Simulation summary

When PuCaLi2F8 in I-4 is calculated with r²SCAN+U, the nearest neighbours (Li–F) is 1.90 Å, the nearest neighbours (Pu–F) is 2.25 Å and the nearest neighbours (Ca–F) is 2.33 Å.
When ZrNiRuZn in Pmmm is calculated with r2SCAN meta-GGA, the absorption of a small sphere in water (400 to 700 nm) is 11 μm²/μm³ and the absorption of a small sphere in water (700 to 1350 nm) is 3.2 μm²/μm³.
When SnP3 (tin triphosphide) in R-3m is calculated with r2SCAN meta-GGA, the mean on site force constant (Sn) is 98 N/m and the mean on site force constant (P) is 157 N/m.
When GaRhCoY2 in Imm2 is calculated with r2SCAN meta-GGA, the log moment slope with log volume is 2.11 and the hydrostatic bulk modulus is 102 GPa.
When the (10-11) surface plane of Ni12CaB6 in R-3m (outermost layer half a layer of Ca, subsurface 2 Ni) is calculated with r2SCAN meta-GGA, the tensile surface stress averaged over directions is 1.9 N/m.
When CoLa2Si2 in C2/m is calculated with r2SCAN meta-GGA, the resistivity times mean free path along worst axis is 46.7 ×10⁻¹⁶ Ω m².
We ran r²SCAN+U on Cr2PrLaO8 in I-4m2 and found that its electron effective mass is 4.10 electron masses.
We ran r²SCAN+rVV10 on the (210) surface plane of Ag2BaTe2 in Pnma (outermost layer Te, subsurface Te and Ba, from the bulk band edges) and found that its surface electron affinity is 3.50 eV.